First-principles data

1. Hf2S3 (space group Cc), (33-1) surface, ending in Hf0.5S (out of Hf2S3) over Hf1.75S2.5 (out of Hf2S3) and Hf2S3: r²SCAN vacuum work function 4.1 eV